crystal	symmetry	case	functional	result
Sb2Se2Te	R-3m	-1% uniaxial strain along [0001]	PET-OMat-S+D3(BJ) (machine-learned potential)	energy difference ΔE with respect to the unstrained lattice 0.261 meV/atom; applied uniaxial stress (σ > 0 for tension) -0.231 GPa
KSnO(PO4)	Pna2_1	-	r2SCAN	hole effective mass along [001] 1.6 m₀; hole mass along the b-axis 9.8 m₀; effective hole mass parallel to a 45 m₀